DFT results

formula  symmetry  system  theory  binding energy of one added O atom [eV]  volume that one added O atom takes up [Å³]  change of the cell's net moment with one O atom added [μB]
BaCdO2  P3221  O_i defect  r2SCAN  -0.24  1.7  0.00